Simulation summary

According to HSE06, cubic AgCr₂S₄ in Fd-3m (parallel spins) has a largest spin moment on one atom of 3.022 μB.
At the LAK level, trigonal WMnBaO₆ in P312 (+1% [11-20] uniaxial strain) shows a largest spin moment on one atom of 2.892 μB.
At the r2SCAN+rVV10 level, the (11-20) face of trigonal MoCrCN in P-3m1 (5.5 Å thin film) (remark: doubtful: differences from other cells or methods may come from unequal k-meshes, smearings or other settings) shows a largest spin moment on one atom of 2.009 μB.
According to HSE06, tetragonal AgEuTeF in P4/nmm has a largest spin moment on one atom of 6.886 μB.
According to HISS, AgCuF6 in R-3 has a largest spin moment on one atom of 1.321 μB.